- hafnium triselenide in Cmcm: r2SCAN+rVV10 exfoliation energy 18.3 meV/Å², exfoliation energy 46 meV/atom, exfoliation energy from a better stacking 20.9 meV/Å²
- ScRhPtPd in Pmmm: r2SCAN meta-GGA volume 15.4 Å³/atom